Compound; Space group; Case; Theory; Remark; Result; experimental value
ZnZr4N3; P63/mmc; -; r2SCAN; -; "imaginary part of the interband dielectric function at 3 eV 6.6; imaginary part of the interband dielectric function at 5 eV 5.8"; -
Sn2TeSe3; Pm; -; r2SCAN+rVV10; -; "in-plane electron effective mass 0.35 m_e; electron DOS effective mass 0.73 m_e; conduction-band effective DOS at 300 K 1.6e+19 per cm³; energy separation to the next conduction band 0.21 eV; effective mass of holes 0.44 m_e; in-plane hole effective mass 0.33 m_e"; -
LaAu2AlSi; P4/nmm; -; r2SCAN; -; "plasma frequency ω_p 4.92 eV; rms electron group velocity at E_F 7.13 ×10⁵ m/s; product of resistivity and mean free path 16.0 ×10⁻¹⁶ Ω m²; minimum plasma frequency 4.52 eV; plasma frequency along the direction where it is highest 5.11 eV; resistivity × MFP along the best axis 14.7 ×10⁻¹⁶ Ω m²"; -
Rh2CoGa; P4/mmm; -; r2SCAN; -; "μ_Rh 0.49 Bohr magnetons; μ_Co 2.29 Bohr magnetons"; -
Ca2Hf3O8; C2/m; -; r2SCAN; -; "average second-order on-site IFC of Ca atoms 121 N/m; average second-order on-site IFC of Hf atoms 400 N/m; average second-order on-site IFC of O atoms 201 N/m"; -
Ba4RhAsBrCl; P2/m; under uniaxial strain of +1% in the [010] direction; SevenNet-0 (machine-learned potential); -; volume 36.9 Å3/atom; -
W2MoTe6; P-6m2; -; r2SCAN+rVV10; -; "energy above hull (E_hull) 32 meV per atom; E_coh 4.35 eV/atom; density 8.54 g/cm³; E_form (SOC) -0.123 eV/atom"; -
ErFeIr; Imma; (013) surface; r2SCAN; -; work function φ 3.69 eV; -
MgPd4Pt; Cmmm; -; r2SCAN; -; "shortest Mg–Pd bond length 2.75 Å; shortest Pd–Pt bond length 2.75 Å; NN Pd–Pd separation 2.76 Å"; -
MnTi3Te6; R-3; -; r2SCAN; -; "abs(m_spin) on Mn (SOC) 4.25 Bohr magnetons; abs(m_spin) on Ti (SOC) 0.54 Bohr magnetons; net μ_spin (SOC) 2.86 μB per formula unit"; -
gamma-AgI; -; -; r2SCAN+rVV10; -; ΔE_f -0.25 eV/atom; formation enthalpy -14.91 kcal/mol (zinc blende (γ))
(10-12)-oriented K2NaCl3 surface; P-3m1; -; r2SCAN; -; VBM depth below vacuum 6.57 eV; -
a-Si0.8Ge0.12P0.08O2.04; -; -; r2SCAN+rVV10; "a learned potential made the glass; the cells have voids"; "average Born dynamical charge of germanium 3.22 e; average Born dynamical charge of oxygen -1.58 e; average Born dynamical charge of phosphorus 3.39 e; average Born dynamical charge of silicon 3.21 e"; -
Tl2SiO5; C2/c; -; r2SCAN; -; "rigidity modulus 39 GPa; modulus of elasticity in tension 106 GPa"; -
ZnGeP2; P-4m2; -; r2SCAN; -; mass of zinc liberated in step 1 relative to initial sample mass 32.7 %; -
ScCoFeGe2; I-4m2; -; rMS-RPBEl; -; mean density of states in a window of roughly ±0.2 eV centred on E_F 0.500 states/eV per atom; -